With WC, we obtain for BiZrLu (space group P4/nmm, tetragonal) a cell volume (Z = 2) of 150.4 Å³. With r²SCAN+rVV10, we obtain for Zr4S3Se2Te3 (space group P3m1, trigonal) a unit-cell volume of 317.4 Å³ and a number of formula units Z of 1. Calculations on NiSiO4 (space group P-1, triclinic) with r²SCAN+U yield a cell volume of 276.0 Å³ and a number of atoms in the cell of 24. Calculations on Zr3O2 (space group R-3c) with DFT-r2SCAN yield a conventional cell volume (hexagonal axes, Z = 6) of 431.4 Å³. Calculations on GaAl2Cu3S6 (space group C2/m, monoclinic) with LDA+U yield a cell volume V of 433.1 Å³ and a number of formula units Z of 2. Calculations on NbCrO4 (space group Cmcm, orthorhombic) with r²SCAN+U yield a unit cell volume of 259.9 Å³ and a number of formula units Z of 4. Calculations on Bi4P2S3 (space group P-3m1) with sX-LDA yield a volume of the conventional unit cell (9 atoms) of 223.1 Å³. With LAK, we obtain for MgZn3O4 (space group Pmm2) a unit cell volume of 97.57 Å³ and a number of formula units Z of 1. With Stillinger-Weber (force field), we obtain for ZnCd6S2Se5 (space group R3m, rhombohedral) a unit-cell volume (hexagonal axes, Z = 3) of 1096 Å³ and a volume per atom of 26.08 Å³. With AM05, we obtain for ThSi2-type BaGe2 (space group I41/amd) a unit cell volume of 327.2 Å³ and a number of formula units Z of 4. With SG4, we obtain for ZnCdS2 (space group R3m, rhombohedral) a conventional cell volume (hexagonal axes) of 525.6 Å³ and a number of formula units Z of 6. Calculations on Mn2ZnS4 (space group Fd-3m, cubic) with DFT-PBEsol yield a conventional cell volume (56 atoms) of 910.9 Å³ and a volume per atom of 16.27 Å³. Calculations on LiNbRhIn (space group F-43m) with MACE-MPA-0 (machine-learned potential) yield a volume of the conventional unit cell (16 atoms) of 255.1 Å³. With DFT-r2SCAN, we obtain for Al6Cu3Fe (space group P3m1, trigonal) a cell volume of 143.6 Å³ and a number of atoms in the cell of 10. Calculations on TaTi2PtSi4 (space group Pmmm) with DFT-PBE yield a unit-cell volume of 120.6 Å³ and a number of atoms in the cell of 8. With r²SCAN+rVV10, we obtain for ZnMgSe2 (space group Pna21, orthorhombic) a volume of the conventional unit cell of 387.7 Å³ and a number of formula units Z of 4. With DFT-r2SCAN, we obtain for SnGaIr2Ba (space group P4/nmm, tetragonal) a cell volume V (Z = 2) of 217.6 Å³. With PET-MAD-S 1.6 (machine-learned potential), we obtain for VZrSi2 (space group Immm, orthorhombic) a cell volume of 125.6 Å³ and a number of atoms in the cell of 8. Calculations on GaTlS2 (space group I222, orthorhombic) with DFT-PBEsol yield a unit cell volume of 365.1 Å³, a number of atoms in the cell of 16 and a volume per atom of 22.82 Å³. Calculations on Sn3Zn4ON6 (space group I-4m2, tetragonal) with DFT-r2SCAN yield a cell volume V (28 atoms) of 369.6 Å³ and a volume per atom of 13.20 Å³. Calculations on AuNaHPS4 (space group P1, triclinic) with DFT-HSE06 yield a conventional cell volume (Z = 1) of 200.7 Å³. With DFT-r2SCAN, we obtain for Ca2Ba2Sb2O (space group I4/mmm, tetragonal) a unit cell volume (Z = 2) of 426.9 Å³. With SevenNet-l3i5 (machine-learned potential), we obtain for sapphire (Al2O3) a volume of the conventional unit cell (hexagonal axes) of 262.5 Å³ and a number of formula units Z of 6. Calculations on AgNa2I4 (space group P1, triclinic) with DFT-r2SCAN yield a volume of the conventional unit cell of 491.3 Å³, a number of formula units Z of 2 and a volume per atom of 35.09 Å³. Calculations on Sc2AuGa3 (space group Pmm2) with DFT-r2SCAN yield a unit cell volume (6 atoms) of 107.6 Å³ and a volume per atom of 17.93 Å³. With r²SCAN+rVV10, we obtain for CdNa2Ge2S6 (space group Cc, monoclinic) a cell volume of 1045 Å³ and a number of atoms in the cell of 44. With DFT-r2SCAN, we obtain for K4MnGa3O12H4 (space group P1, triclinic) a unit cell volume of 333.1 Å³ and a number of formula units Z of 1. Calculations on RuCaSr3N4 (space group P1, triclinic) with DFT-HSE06 yield a unit cell volume of 315.2 Å³, a number of atoms in the cell of 18 and a volume per atom of 17.51 Å³. With DFT-PBE, we obtain for rutile ZnF2 (space group P42/mnm) a volume of the conventional unit cell of 73.47 Å³ and a number of formula units Z of 2. Calculations on Ni2Pr2ON3 (space group Fmmm, orthorhombic) with DFT-PBEsol yield a unit-cell volume of 366.8 Å³ and a number of formula units Z of 4. With PET-OMat-S+D3(BJ) (machine-learned potential), we obtain for In2O3 (space group P31c, trigonal) a cell volume of 275.0 Å³ and a number of formula units Z of 4. Calculations on Ag3Er2CsTe5 (space group Cmcm, orthorhombic) with r²SCAN+rVV10 yield a unit cell volume (Z = 4) of 1343 Å³.